Simulation summary

Cs3NaMo2O8 (cesium sodium molybdenum oxide) (space group P-3m1)
functional: r2SCAN meta-GGA
per-axis rms displacement of Cs atoms from equilibrium at 298 K: 0.153 angstrom
per-axis rms displacement of Na atoms from equilibrium at 298 K: 0.159 angstrom
per-axis rms displacement of Mo atoms from equilibrium at 298 K: 0.127 angstrom
per-axis rms displacement of O atoms from equilibrium at 298 K: 0.190 angstrom

LaMg2ZnP3 (lanthanum magnesium zinc phosphide) (space group P63/mmc)
functional: r2SCAN meta-GGA
per-axis rms displacement of La atoms from equilibrium at 298 K: 0.080 angstrom
per-axis rms displacement of Mg atoms from equilibrium at 298 K: 0.097 angstrom
per-axis rms displacement of Zn atoms from equilibrium at 298 K: 0.123 angstrom
per-axis rms displacement of P atoms from equilibrium at 298 K: 0.087 angstrom

C2H2N8O3Pb (space group C2/c)
functional: r²SCAN+rVV10
per-axis rms displacement of Pb atoms from equilibrium at 298 K: 0.116 angstrom
per-axis rms displacement of C atoms from equilibrium at 298 K: 0.103 angstrom
per-axis rms displacement of O atoms from equilibrium at 298 K: 0.137 angstrom
per-axis rms displacement of N atoms from equilibrium at 298 K: 0.117 angstrom
per-axis rms displacement of H atoms from equilibrium at 298 K: 0.187 angstrom

K5ScO4 (space group Pmmn)
functional: r2SCAN meta-GGA
per-axis rms displacement of K atoms from equilibrium at 298 K: 0.142 angstrom
per-axis rms displacement of Sc atoms from equilibrium at 298 K: 0.105 angstrom
per-axis rms displacement of O atoms from equilibrium at 298 K: 0.130 angstrom

SrGe4O9 (space group P321)
functional: r2SCAN meta-GGA
per-axis rms displacement of Sr atoms from equilibrium at 298 K: 0.122 angstrom
per-axis rms displacement of Ge atoms from equilibrium at 298 K: 0.071 angstrom
per-axis rms displacement of O atoms from equilibrium at 298 K: 0.092 angstrom

Ti2CN (space group P4/mmm)
functional: r2SCAN meta-GGA
per-axis rms displacement of Ti atoms from equilibrium at 298 K: 0.055 angstrom
per-axis rms displacement of C atoms from equilibrium at 298 K: 0.057 angstrom
per-axis rms displacement of N atoms from equilibrium at 298 K: 0.058 angstrom

CaMg2MnS4 (space group I4/mmm)
functional: r2SCAN meta-GGA
per-axis rms displacement of Ca atoms from equilibrium at 298 K: 0.085 angstrom
per-axis rms displacement of Mg atoms from equilibrium at 298 K: 0.109 angstrom
per-axis rms displacement of Mn atoms from equilibrium at 298 K: 0.113 angstrom
per-axis rms displacement of S atoms from equilibrium at 298 K: 0.089 angstrom

Mg4P6ON12 (space group I-43m)
functional: r2SCAN meta-GGA
per-axis rms displacement of Mg atoms from equilibrium at 298 K: 0.073 angstrom
per-axis rms displacement of P atoms from equilibrium at 298 K: 0.053 angstrom
per-axis rms displacement of O atoms from equilibrium at 298 K: 0.073 angstrom
per-axis rms displacement of N atoms from equilibrium at 298 K: 0.067 angstrom

B2 YIr (space group Pm-3m)
functional: r2SCAN meta-GGA
per-axis rms displacement of Y atoms from equilibrium at 298 K: 0.068 angstrom
per-axis rms displacement of Ir atoms from equilibrium at 298 K: 0.071 angstrom

V2Si2O7 (space group P-1)
functional: r²SCAN+U
per-axis rms displacement of V atoms from equilibrium at 298 K: 0.062 angstrom
per-axis rms displacement of Si atoms from equilibrium at 298 K: 0.061 angstrom
per-axis rms displacement of O atoms from equilibrium at 298 K: 0.085 angstrom

Cu2MgCr4S8 (space group R-3m)
functional: r2SCAN meta-GGA
per-axis rms displacement of Cu atoms from equilibrium at 298 K: 0.120 angstrom
per-axis rms displacement of Mg atoms from equilibrium at 298 K: 0.098 angstrom
per-axis rms displacement of Cr atoms from equilibrium at 298 K: 0.071 angstrom
per-axis rms displacement of S atoms from equilibrium at 298 K: 0.076 angstrom

FrAuSiS3 (space group C2/m)
functional: r²SCAN+rVV10
per-axis rms displacement of Fr atoms from equilibrium at 298 K: 0.182 angstrom
per-axis rms displacement of Au atoms from equilibrium at 298 K: 0.151 angstrom
per-axis rms displacement of Si atoms from equilibrium at 298 K: 0.138 angstrom
per-axis rms displacement of S atoms from equilibrium at 298 K: 0.151 angstrom

orthorhombic antimony selenide
functional: r²SCAN+rVV10
per-axis rms displacement of Sb atoms from equilibrium at 298 K: 0.132 angstrom
per-axis rms displacement of Se atoms from equilibrium at 298 K: 0.120 angstrom

Mg3MnSe4 (magnesium manganese selenide) (space group Pmn21)
functional: r²SCAN+rVV10
per-axis rms displacement of Mg atoms from equilibrium at 298 K: 0.127 angstrom
per-axis rms displacement of Mn atoms from equilibrium at 298 K: 0.127 angstrom
per-axis rms displacement of Se atoms from equilibrium at 298 K: 0.118 angstrom

AgInF4 (silver indium fluoride) (space group P21/c)
functional: r2SCAN meta-GGA
per-axis rms displacement of Ag atoms from equilibrium at 298 K: 0.201 angstrom
per-axis rms displacement of In atoms from equilibrium at 298 K: 0.107 angstrom
per-axis rms displacement of F atoms from equilibrium at 298 K: 0.155 angstrom

stannous sulfate (space group Pnma)
functional: r²SCAN+rVV10
per-axis rms displacement of Sn atoms from equilibrium at 298 K: 0.135 angstrom
per-axis rms displacement of S atoms from equilibrium at 298 K: 0.112 angstrom
per-axis rms displacement of O atoms from equilibrium at 298 K: 0.147 angstrom